| Formula | Symmetry | Functional | Result |
|---|---|---|---|
| TiTaRu2 | Fm-3m | DFT (PBE) | volume of the unit cell 245.4 Å³; number of formula units Z 4 |
| Au2TlP2 | Cmcm | r2SCAN meta-GGA | volume of the unit cell 424.6 Å³; number of formula units Z 4; volume per atom 21.23 Å³ |